First-principles data

We ran DFT (LDA) on MoReSe4 [P-6m2] (remark: doubtful) and found that its unit cell volume (Z = 1) is 114.0 Å³ and its volume per atom is 18.99 Å³.
When rhombohedral yttrium nickel silicide (YNiSi$_{2}$) [R$\bar{3}$m] is calculated with OFR2, the unit-cell volume (hexagonal axes) is 194.6 Å³ and the number of atoms in the cell is 12.
We ran OFR2 on GdMnCo4 [F-43m] (remark: not the ground state) and found that its cell volume V (24 atoms) is 324.0 Å³.
We ran DFT-PBEsol on Hf3ZrO8 [I-42m] and found that its cell volume V is 260.8 Å³, its number of formula units Z is 2 and its volume per atom is 10.87 Å³.